DFT results

r2SCAN predicts that hexagonal Nb4 Rh1 S8 (P63/mmc) has a L* (CIELAB colour) of 65, an a* of 1, a CIELAB b* of -6 and a metric chroma C*ab of 6.
HSE06 predicts that trigonal Co1 Cr1 F6 Na1 (P-31c) has a maximum absolute site-projected moment within Co spheres of 2.66 Bohr magnetons and a maximum absolute site-projected moment within Cr spheres of 2.44 Bohr magnetons.
r2SCAN gives C49-TiSi2(021)/Si(110) interface with Te substituted for Si (0.6×10¹⁴ per cm²) (remark: the contact is strongly strained; the reference site may not be converged; an idealized interface; this method failed its lab check) a solute segregation energy ΔE_seg referenced to a bulk-like site in Si of -2.47 eV and a difference in dopant formation energy, interface minus bulk C49-TiSi2 of -2.00 eV.
BEEF-vdW predicts that C40 CrSi2 (P6222) has a formation enthalpy of -0.34 eV atom⁻¹. Measurements on CrSi2 (P6222) find a formation enthalpy of -80 kJ/mol (298 K).
r2SCAN predicts that monoclinic Lu1 O6 Y3 (C2) (remark: signs depend on the cell's orientation) has an ionic Pockels tensor component r12^ion of 0.15 pm/V, an ionic Pockels tensor component r61^ion of 0.10 pm/V, an ionic Pockels tensor component r22^ion of 0.09 pm/V, an ionic Pockels tensor component r43^ion of -0.04 pm/V, an ionic Pockels tensor component r63^ion of 0.04 pm/V and an ionic Pockels tensor component r41^ion of -0.04 pm/V.
r2SCAN predicts that NaSrFeH6 (F-43m) has an electron band mass of 3.90 mₑ.
r2SCAN gives a-B-N (46 at.% N, balance B, 2.151 g/cm3) (remark: a learned potential made the glass) a DC dielectric constant of 6.901.
B3LYP predicts that MgCN2 (P63/mmc) (-2.4% uniaxial strain along [1-100]) has a calculated E_gap of 5.26 eV.
r2SCANh gives monoclinic Mg1 Pb2 S1 Se1 Te1 (Cm) a calculated E_gap of 1.17 eV.
r2SCAN predicts that monoclinic Br1 Ca2 N2 (C2/c) has a real part of the relative permittivity at 633 nm of 3.1 and an ε2 at 633 nm of 0.09.
SevenNet-l3i5 (machine-learned potential) predicts that monoclinic In1 Lu2 O6 Sn3 (C2/m) (-3% biaxial strain in the (010) plane, other dimensions held) has a lowest optical phonon frequency at Γ (imaginary shown as negative) of 38.87 cm⁻¹.
PET-OMat-S (machine-learned potential) predicts that a neutral Hf self-interstitial (Hf_i) in monoclinic Hf6 N5 (C2/m) (33-atom cell, N-rich) has an E_f of 13.79 eV.
r2SCAN+rVV10 predicts that orthorhombic Ce1 Te3 Tl1 Zn1 (Cmcm) has an n-type DOS effective mass of 15 mₑ, an effective density of states for electrons at T = 300 K of 1.5e+21 cm^-3, an energy distance to the next-lowest conduction band with the same spin orientation of 0.00 eV, a density of states effective mass of holes of 29 mₑ, a NV (300 K) of 3.9e+21 cm^-3 and a ΔE to next VB (same spin) of 0.00 eV.
r2SCAN+rVV10 shifted to the HSE06 gap gives triclinic F1 Pt1 S4 (P-1) a n∞ of 2.49, an ion-clamped dielectric constant of 6.18, a refractive index at 589 nm of 2.70, a double refraction at long wavelengths of 0.715, a Δn(589 nm) of 0.926 and a constringence of 7.6.
r2SCAN+rVV10 gives a (100)-oriented surface of cubic Be3 Te4 Zn1 (P-43m) a surface energy of 0.76 J/m^2.
r2SCAN+rVV10 predicts that tetragonal Cd1 Ni6 Ti1 (P4/mmm) has a total magnetic moment per atom of 0.17 μ_B/atom.